Calculated properties

When orthorhombic AuIn₂Ag₂ intermetallic (space group Fmm2, no. 42) is calculated with PET-OMAD-S (machine-learned potential), the unit-cell volume (Z = 4) is 385.9 Å³.
We ran r2SCAN on Hf2Si (space group I4/mcm) and found that its unit cell volume (Z = 4) is 222.4 Å³ and its volume per atom is 18.54 Å³.
We ran r2SCAN on orthorhombic Mn₂Ni₂GeSi (space group Pmc2₁, no. 26) and found that its unit cell volume is 150.6 Å³ and its number of formula units Z is 2.
We ran PBEsol on tetragonal zirconium tin oxide ZrSnO₄ (space group I4̄m2, no. 119) (remark: doubtful) and found that its volume of the conventional unit cell is 169.3 Å³ and its number of atoms in the cell is 12.